r2SCAN+rVV10 gives Nb3TeI6Br [P3m1] a cell volume (11 atoms) of 347.8 Å³.
DFT (r2SCAN) predicts that RhOF [P213] has a volume of the conventional unit cell of 123.1 Å³ and a number of atoms in the cell of 12.
PBE+D3(BJ) gives cubic InN a conventional cell volume of 125.3 Å³ and a number of formula units Z of 4.
r2SCAN+rVV10 gives SrSnTe2 [R-3m] a conventional cell volume (hexagonal axes, Z = 3) of 418.3 Å³.
DFT (PBE) gives Mn3Au3O8 [R32] (remark: doubtful) a unit cell volume (hexagonal axes, Z = 3) of 547.1 Å³ and a volume per atom of 13.03 Å³.
r2SCANh gives Mg2HgSe3 [Cc] a conventional cell volume of 651.1 Å³, a number of formula units Z of 4 and a volume per atom of 27.13 Å³.
optB88-vdW predicts that SrAuSF [P4/nmm] has a unit cell volume of 150.8 Å³ and a number of atoms in the cell of 8.
DFT (r2SCAN) gives Ba2ZrTiN4 [P4mm] a cell volume (8 atoms) of 136.9 Å³.
DFT (PBE) predicts that Sr2RuSnO6 [I4/m] has a volume of the conventional unit cell (Z = 2) of 263.1 Å³.
BEEF-vdW gives ordered PbGe0.5Sn0.5 [R-3m] a cell volume (hexagonal axes) of 919.5 Å³, a number of atoms in the cell of 24 and a volume per atom of 38.31 Å³.
DFT (PBEsol) predicts that Ga4As3F3 [Cm] has a volume of the conventional unit cell (20 atoms) of 371.9 Å³ and a volume per atom of 18.60 Å³.
DFT (PBE) predicts that CoSi [P63/mmc] has a unit-cell volume of 59.55 Å³ and a number of formula units Z of 2.
DFT (r2SCAN) predicts that Ag2Cd2InGa [Pm] has a volume of the unit cell (6 atoms) of 119.8 Å³.
DFT (PBEsol) gives spinel GeNi2O4 a unit-cell volume (56 atoms) of 555.2 Å³.
DFT (PBEsol) predicts that TaCo4Ti5 [P4/mmm] has a unit cell volume of 134.5 Å³, a number of formula units Z of 1 and a volume per atom of 13.45 Å³.
PET-OMAD-S (machine-learned potential) predicts that IrCu [R-3m] has a volume of the unit cell (hexagonal axes, Z = 3) of 77.58 Å³.
DFT (PBEsol) gives TiNb4VN6 [P3m1] a volume of the unit cell (12 atoms) of 119.6 Å³ and a volume per atom of 9.969 Å³.
r2SCAN+U gives Co2O(PO4) [C2/c] a unit cell volume (32 atoms) of 346.6 Å³.
r2SCAN+rVV10 gives BiSc2F3 [P2/m] a conventional cell volume (78 atoms) of 1510 Å³ and a volume per atom of 19.36 Å³.
DFT (PBE) predicts that β-AlGaO3 [C2/m] has a conventional cell volume of 204.1 Å³ and a number of formula units Z of 4.
DFT (r2SCAN) predicts that CsCdP [P-6m2] has a conventional cell volume (Z = 1) of 98.30 Å³.
PET-MAD-S 1.6 (machine-learned potential) gives Zr4S5TeSe2 [Cm] a conventional cell volume of 612.0 Å³ and a number of atoms in the cell of 24.
vdW-DF gives Mg3Sr [Fm-3m] a conventional cell volume of 463.9 Å³ and a number of formula units Z of 4.
DFT (PBEsol) predicts that Cd2Zn3O5 [I-4m2] has a cell volume V of 266.7 Å³ and a number of formula units Z of 2.